KMgAlP2 (space group P3m1) | DFT-HSE06 | cell volume V (Z = 1) 116.7 Å³
Pb3Ge2Si (space group No. 156) | DFT (LDA) | cell volume V (6 atoms) 172.5 Å³ | volume per atom 28.75 Å³
Mo2TcB2 (space group No. 127) | DFT-r2SCAN | cell volume V (Z = 2) 110.9 Å³
GaAl4N5 (space group I-4) | DFT-PBEsol | cell volume V (20 atoms) 213.1 Å³
BeZnS2 (space group No. 115) | SCAN | cell volume V (Z = 1) 66.97 Å³ | volume per atom 16.74 Å³
Ta3C (space group No. 12) | DFT-r2SCAN | cell volume V 239.8 Å³ | number of atoms in the cell 16
K2LiRhCl6 (space group P-3m1) | r²SCAN+rVV10 | cell volume V 236.3 Å³ | number of atoms in the cell 10 | volume per atom 23.63 Å³
Cs3CuF5 (space group No. 15) | DFT-r2SCAN | cell volume V (36 atoms) 813.6 Å³